r2SCAN+rVV10 run on Ba2S7Si2Zn (C2/c, No. 15) finished: EFG tensor eigenvalue Vzz for Ba = 6.73 ×10²¹ V/m², electric field gradient asymmetry η at the barium nucleus = 0.08, magnitude of e²qQ/h at the Ba site = 38.4 MHz, highest Ba NQR frequency = 19.2 MHz, EFG tensor eigenvalue Vzz for Zn = 2.56 ×10²¹ V/m², electric field gradient asymmetry η at the zinc nucleus = 0.50